Computed values

compound; space group; functional; film's extinction coefficient k at 248 nm; film's refractive index n at 248 nm
NaLiMgGe; F-43m; r²SCAN+rVV10 with the gap of HSE06, with independent particles; 2.85; 0.90